Formula & Space group & System & Theory & Remark & Result \\
\hline
tetragonal β-Bi$_2$O$_3$ & - & electrons in the conduction band & HSE06 + spin-orbit coupling & - & thermopower S with 1e+18 carriers/cm³ at 300 K -367 μV K⁻¹; thermopower S with 1e+19 carriers/cm³ at 300 K -178 μV K⁻¹; thermopower S with 1e+20 carriers/cm³ at 300 K -52 μV K⁻¹ \\
hexagonal LaPO$_4$ & - & hole carriers & r2SCAN + spin-orbit coupling & The holes are so heavy that they may hop rather than move in bands, which the calculation assumes & thermopower S with 1e+18 carriers/cm³ at 300 K 706 μV K⁻¹; thermopower S with 1e+19 carriers/cm³ at 300 K 508 μV K⁻¹; thermopower S with 1e+20 carriers/cm³ at 300 K 315 μV K⁻¹; thermopower S with 1e+21 carriers/cm³ at 300 K 140 μV K⁻¹ \\
P-Cu$_2$MoS$_4$ & - & hole carriers & r2SCAN + spin-orbit coupling & The undoped crystal's own electrons and holes change the coefficient by 10 μV/K or more up to 10¹⁸ per cm³ at 900 K, and the second set's often at heavier doping and lower temperature too. Those values hang on the gap, and on giving electrons and holes the same relaxation time. r2SCAN usually makes a gap too narrow. HSE06 gives these bands a gap of 1.82 eV & thermopower S with 1e+18 carriers/cm³ at 300 K 595 μV K⁻¹; thermopower S with 1e+19 carriers/cm³ at 300 K 399 μV K⁻¹; thermopower S with 1e+20 carriers/cm³ at 300 K 220 μV K⁻¹; thermopower S with 1e+21 carriers/cm³ at 300 K 91 μV K⁻¹ \\
cubic Ba$_3$WO$_6$ & Fm$\bar{3}$m, no. 225 & hole carriers & HSE06 + spin-orbit coupling & - & thermopower S with 1e+18 carriers/cm³ at 300 K 827 μV K⁻¹; thermopower S with 1e+19 carriers/cm³ at 300 K 628 μV K⁻¹; thermopower S with 1e+20 carriers/cm³ at 300 K 430 μV K⁻¹; thermopower S with 1e+21 carriers/cm³ at 300 K 234 μV K⁻¹ \\
Ba3Ti2O7 & I4/mmm & electrons & r2SCAN + spin-orbit coupling & - & thermopower S with 1e+18 carriers/cm³ at 300 K -533 μV K⁻¹; thermopower S with 1e+19 carriers/cm³ at 300 K -336 μV K⁻¹; thermopower S with 1e+20 carriers/cm³ at 300 K -154 μV K⁻¹; thermopower S with 1e+21 carriers/cm³ at 300 K -28 μV K⁻¹ \\
MgZn2S3 & Cmc21 & holes & r2SCAN + spin-orbit coupling & - & thermopower S with 1e+18 carriers/cm³ at 300 K 599 μV K⁻¹; thermopower S with 1e+19 carriers/cm³ at 300 K 402 μV K⁻¹; thermopower S with 1e+20 carriers/cm³ at 300 K 219 μV K⁻¹; thermopower S with 1e+21 carriers/cm³ at 300 K 80 μV K⁻¹ \\
orthorhombic K$_2$PdAs$_2$ & Cmcm, no. 63 & electrons in the conduction band & HSE06 + spin-orbit coupling & - & thermopower S with 1e+18 carriers/cm³ at 300 K -686 μV K⁻¹; thermopower S with 1e+19 carriers/cm³ at 300 K -488 μV K⁻¹; thermopower S with 1e+20 carriers/cm³ at 300 K -291 μV K⁻¹; thermopower S with 1e+21 carriers/cm³ at 300 K -102 μV K⁻¹ \\
orthorhombic Ba$_2$Ta$_2$O$_7$ & Imma, no. 74 & hole carriers & r2SCAN + spin-orbit coupling & - & thermopower S with 1e+18 carriers/cm³ at 300 K 670 μV K⁻¹; thermopower S with 1e+19 carriers/cm³ at 300 K 472 μV K⁻¹; thermopower S with 1e+20 carriers/cm³ at 300 K 278 μV K⁻¹; thermopower S with 1e+21 carriers/cm³ at 300 K 103 μV K⁻¹ \\
trigonal Ca$_3$ZnGe$_5$O$_{14}$ & P321, no. 150 & electrons in the conduction band & HSE06 + spin-orbit coupling & - & thermopower S with 1e+18 carriers/cm³ at 300 K -372 μV K⁻¹; thermopower S with 1e+19 carriers/cm³ at 300 K -185 μV K⁻¹; thermopower S with 1e+20 carriers/cm³ at 300 K -54 μV K⁻¹ \\
tetragonal Ba$_4$HfTi$_3$O$_{12}$ & I4mm, no. 107 & electrons in the conduction band & r2SCAN + spin-orbit coupling & - & thermopower S with 1e+18 carriers/cm³ at 300 K -522 μV K⁻¹; thermopower S with 1e+19 carriers/cm³ at 300 K -326 μV K⁻¹; thermopower S with 1e+20 carriers/cm³ at 300 K -150 μV K⁻¹; thermopower S with 1e+21 carriers/cm³ at 300 K -55 μV K⁻¹ \\
monoclinic ScGaAl$_2$O$_6$ & C2/c, no. 15 & hole carriers & r2SCAN + spin-orbit coupling & - & thermopower S with 1e+18 carriers/cm³ at 300 K 676 μV K⁻¹; thermopower S with 1e+19 carriers/cm³ at 300 K 478 μV K⁻¹; thermopower S with 1e+20 carriers/cm³ at 300 K 285 μV K⁻¹; thermopower S with 1e+21 carriers/cm³ at 300 K 124 μV K⁻¹ \\
rock-salt YBi & Fm-3m & holes & r2SCAN + spin-orbit coupling & The undoped crystal's own electrons and holes change the coefficient by 10 μV/K or more up to 10²¹ per cm³ at 300 K, up to 10²¹ at 600 K and up to 10²¹ at 900 K, and the second set's often at heavier doping and lower temperature too. Those values, of which some even have their sign reversed, hang on the overlap, and on giving electrons and holes the same relaxation time. r2SCAN can close a real gap. HSE06 gives these bands no gap & thermopower S with 1e+18 carriers/cm³ at 300 K -7 μV K⁻¹; thermopower S with 1e+19 carriers/cm³ at 300 K -7 μV K⁻¹; thermopower S with 1e+20 carriers/cm³ at 300 K -6 μV K⁻¹; thermopower S with 1e+21 carriers/cm³ at 300 K -1 μV K⁻¹ \\